| compound | space group | system | method | cutoff frequency for 50% of the phonon heat transport [1/cm] | cutoff frequency for 90% of the phonon heat transport [1/cm] |
|---|---|---|---|---|---|
| Ca3Sn2S7 | P63 | at 600 K | r2SCAN+rVV10 | 42 | 88 |
| Zr9Mo4O3 | P6_3/mmc | T = 600 K | r2SCAN meta-GGA | 60 | 132 |
| Cu6WSiS8 | P6_3mc | T = 300 K | r2SCAN meta-GGA | 35 | 52 |
| BiMg2InO6 | R3 | T = 300 K | r2SCAN meta-GGA | 63 | 108 |
| BaV2O2F8 | P-1 | T = 600 K | r2SCAN+rVV10 | 50 | 630 |
| Mn3Nb6O11 | P-3m1 | T = 600 K | r2SCAN+U | 66 | 205 |
| InGaO3 | R-3 | T = 300 K | r2SCAN meta-GGA | 65 | 185 |
| Ba3CoRu2O9 | P-3m1 | T = 600 K | r2SCAN+U | 67 | 201 |
| Ge2SbSe3 | P21/m | at 600 K | r2SCAN+rVV10 | 34 | 89 |
| Sr3ZnON2 | P4/mmm | T = 600 K | r2SCAN meta-GGA | 72 | 199 |
| alpha-PtO2 | P-3m1 | at 300 K | r2SCAN+rVV10 | 140 | 212 |
| Cs4RuO4 | C2/m | at 300 K | r2SCAN+rVV10 | 34 | 280 |